Y(OH)Se in P3m1, No. 156 / r2SCAN+rVV10 / magnetic moment: 0.00 μB/formula unit